FeTaTe5 in Cmcm; r²SCAN+rVV10; mean atomic volume: 27 Å^3/atom